Calculated properties

Mo3Ge4Si2 (space group Pnma, #62) by r²SCAN -> magnetic moment 0.00 μB per formula unit
Ga2Se3 (gallium(III) selenide) (space group C2/c, #15) by r²SCAN -> magnetic moment 0.00 μB per formula unit
SrBeO2 (space group R-3c, #167) by r²SCAN -> magnetic moment 0.00 μB per formula unit
GdPd2Bi (space group I4/mmm, #139) by r²SCAN -> magnetic moment 0.00 μB per formula unit
Rb2U3PuO12 (space group R-3m) by r²SCAN -> magnetic moment 4.00 μB per formula unit
LiWO3 (space group P-1, #2) by r²SCAN -> magnetic moment 0.00 μB per formula unit
BaSr2LaIr (space group P4/mmm, #123) by r²SCAN -> magnetic moment 0.00 μB per formula unit
CaFeO2 (space group P4/mmm, #123) by GGA-PBEsol (remark: other calculations of this phase find no net moment) -> magnetic moment 2.87 μB per formula unit